Simulation summary

We ran MACE-MPA-0 (machine-learned potential) on PtAu in #187 and found that its cell volume V (Z = 1) is 33.64 Å³.

We ran r2SCAN on Na3PTe4 in #217 and found that its cell volume is 490.1 Å³ and its number of formula units Z is 2.

When NbNiAl2 in #119 is calculated with revPBE, the unit cell volume (Z = 2) is 120.6 Å³.

When Bi2In2Se5 in P-3m1 is calculated with r2SCAN+rVV10, the volume of the conventional unit cell (9 atoms) is 244.3 Å³ and the volume per atom is 27.14 Å³.

When VRu2Ga in Fm-3m is calculated with PBEsol, the unit cell volume (16 atoms) is 211.6 Å³.

When FeNi2P in #62 is calculated with r2SCAN, the conventional cell volume is 180.6 Å³, the number of formula units Z is 4 and the volume per atom is 11.29 Å³.

We ran PBEsol on TaNbWMo in I4/mmm and found that its conventional cell volume (16 atoms) is 262.3 Å³.

We ran mBEEF on TiNb2Mo3 in #65 and found that its cell volume is 192.3 Å³ and its number of atoms in the cell is 12.